Computed values

Calculations on Fe9O10 (P-1) with r2SCAN+U yield a density ρ of 5.55 g/cm³ and an energy relative to competing phases of 41 meV per atom.
With r2SCAN+rVV10, we obtain for amorphous Si78Zr22 oxynitride with 76% N (remark: a learned potential made the glass) a density ρ of 3.67 g/cm³.
Calculations on SiSe3 (Cc) with r2SCAN+rVV10 yield a density ρ of 4.16 g/cm³, an energy relative to competing phases of 61 meV per atom and an E_coh of 3.55 eV atom⁻¹.
Calculations on Zn4Te3S (P-43m) with PBEsol yield a density ρ of 5.487 g/cm³, an average distance from each atom to its closest neighbor of 2.471 Å, a lattice parameter a of 5.893 Å, an average bond length from S to its 4 closest atoms of 2.386 Å and an average bond length from Te to its 4 closest atoms of 2.612 Å.
Calculations on ReAg6Al2 (I4/mmm) with PBEsol yield a density ρ of 10.28 g/cm³, an energy relative to competing phases of 85 meV per atom and an electronic DOS g(E_F) of 0.33 per eV per atom.
Calculations on InTaO3 (Fd-3m) with r2SCAN yield a density ρ of 7.71 g/cm³ and an electronic DOS g(E_F) of 0.054 per eV per atom.
With r2SCAN+rVV10, we obtain for amorphous Ge13Se73Te14 (remark: a learned potential made the glass) a density ρ of 4.435 g/cm³, an elastic modulus (E) of 13.452 GPa, an average coordination number of 2.290, an average distance between bonded atoms of 2.431 Å and a formation energy per atom (E_form) of -0.023 eV atom⁻¹.
Calculations on WReTe4 (Cmm2) with r2SCAN+rVV10 yield a density ρ of 9.042 g/cm³, an average distance from each atom to its closest neighbor of 2.693 Å, a lattice parameter a of 3.413 Å, a b of 15.13 Å, a c of 6.260 Å and an average Re-site bond length (6 nearest neighbors) of 2.713 Å.
Calculations on BaYCuO3 (Pbcm) with r2SCAN+rVV10 yield a density ρ of 5.32 g/cm³, an energy relative to competing phases of 66 meV per atom and an E_coh of 5.92 eV atom⁻¹.
Calculations on A-Nd2O3 with r2SCAN yield a density ρ of 7.21 g/cm³ and an energy relative to competing phases of 6 meV per atom. Experiment gives it a density of 7.24 g/cm³ (293 K).
Calculations on In3Te2Se2 (R-3m) with rev-vdW-DF2 yield a density ρ of 6.34 g/cm³, an energy relative to competing phases of 24 meV per atom and an electronic DOS g(E_F) of 0.19 per eV per atom.
With r2SCAN, we obtain for Pd32Be (Pm-3m) (no spin) a density ρ of 11.62 g/cm³, an E_coh of 4.10 eV atom⁻¹ and an electronic DOS g(E_F) of 2.082 per eV per atom.
With r2SCAN, we obtain for BaAg (R-3m) (no spin) a density ρ of 4.84 g/cm³, an E_coh of 2.70 eV atom⁻¹ and an electronic DOS g(E_F) of 0.561 per eV per atom. In experiments on BaAg (FeB type, Pnma), the density is 5.68 g/cm³ (X-ray diffraction).
Calculations on Hf4Co2N (Fd-3m) with r2SCAN yield a density ρ of 13.03 g/cm³, an energy relative to competing phases of 47 meV per atom, an E_coh of 6.46 eV atom⁻¹ and an electronic DOS g(E_F) of 0.51 per eV per atom.
With r2SCAN, we obtain for Fe4CoGa2 (R-3m) a density ρ of 8.26 g/cm³, an energy relative to competing phases of 64 meV per atom, an E_coh of 4.25 eV atom⁻¹ and an electronic DOS g(E_F) of 0.61 per eV per atom.
With r2SCAN+rVV10, we obtain for glassy Ga0.05Ge0.23Se0.72 (remark: a learned potential made the glass) a density ρ of 4.109 g/cm³, an elastic modulus (E) of 14.279 GPa, an average coordination number of 2.597, an average distance between bonded atoms of 2.382 Å and a formation energy per atom (E_form) of -0.196 eV atom⁻¹.
With r2SCAN, we obtain for ScHfPdAu (F-43m) a density ρ of 11.7 g/cm³.
Calculations on L12 CoNi3 (Pm-3m) with r2SCAN yield a density ρ of 9.20 g/cm³, an energy relative to competing phases of 26 meV per atom, an E_coh of 4.66 eV atom⁻¹ and an electronic DOS g(E_F) of 1.11 per eV per atom.
Calculations on CeRu2Si2 (I4/mmm) with r2SCAN yield a density ρ of 7.72 g/cm³.
Calculations on TiCu4In5 (Cmmm) with r2SCAN yield a density ρ of 8.05 g/cm³, an energy relative to competing phases of 149 meV per atom, an E_coh of 3.20 eV atom⁻¹ and an electronic DOS g(E_F) of 0.44 per eV per atom.
Calculations on amorphous Hf65Pb25Si10 oxide with r2SCAN+rVV10 (remark: a learned potential made the glass) yield a density ρ of 8.46 g/cm³.
With r2SCAN, we obtain for DyMnSi (Pnma) a density ρ of 7.16 g/cm³.
With r2SCAN, we obtain for nickelphosphide (Ni3P) a density ρ of 8.09 g/cm³, an energy relative to competing phases of -16 meV per atom, an E_coh of 4.76 eV atom⁻¹ and an electronic DOS g(E_F) of 0.54 per eV per atom. Experimentally, Ni3P (I-4) has a density of 7.66 g/cm³ (X-ray).
Calculations on PuSb (P4/mmm) with r2SCAN+rVV10 (remark: elastically unstable) yield a density ρ of 11.2 g/cm³. In experiments on PuSb (fcc, Fm-3m), the density is 9.86 g/cm³.
Calculations on melt-quenched amorphous Fe0.69Ni0.17P0.14 with r2SCAN (remark: a learned potential made the glass; some cells are partly ordered) yield a density ρ of 7.48 g/cm³.
Calculations on R-Nb2O5 (C2/m) with r2SCAN yield a density ρ of 4.50 g/cm³, an energy relative to competing phases of 8 meV per atom and an E_coh of 6.75 eV atom⁻¹. Experimentally, Nb2O5 (phase not stated) has a density of 4.5 g/cm³ and a cohesive energy of 6.85 eV per atom (atomization enthalpy at 298 K, from measured heats, thermochemical cycle).
With r2SCAN, we obtain for Ca2WTiO6 (C2/m) a density ρ of 5.841 g/cm³, an average distance from each atom to its closest neighbor of 2.046 Å, a lattice parameter a of 9.446 Å, a b of 5.491 Å, a c of 5.497 Å and a lattice parameter β (conventional cell) of 125.6 °.
With r2SCAN+U, we obtain for A-site-ordered perovskite LaCu3Cr4O12 a density ρ of 6.18 g/cm³ and an energy relative to competing phases of 19 meV per atom.
With r2SCAN+rVV10, we obtain for glassy Al0.4Mg0.31Si0.29O1.49 (remark: a learned potential made the glass) a density ρ of 2.898 g/cm³, an elastic modulus (E) of 110.276 GPa, an average cation coordination number of 4.483, an average distance between bonded atoms of 1.840 Å and a formation energy per atom (E_form) of -3.077 eV atom⁻¹.
Calculations on Ti2RhCu2Ge2Si2 (P4/nmm) with r2SCAN yield a density ρ of 6.71 g/cm³, an energy relative to competing phases of 145 meV per atom, an E_coh of 4.80 eV atom⁻¹ and an electronic DOS g(E_F) of 0.34 per eV per atom.
Calculations on Lu4AsTe3 (Cmmm) with r2SCAN yield a density ρ of 9.078 g/cm³, an average distance from each atom to its closest neighbor of 2.872 Å, a lattice parameter a of 8.509 Å, a b of 11.94 Å, a c of 4.167 Å and an average Lu-site bond length (6 nearest neighbors) of 2.987 Å.
Calculations on Ca2Bi2Se5 (P-3m1) with r2SCAN yield a density ρ of 5.76 g/cm³, an energy relative to competing phases of 14 meV per atom and an E_coh of 3.63 eV atom⁻¹.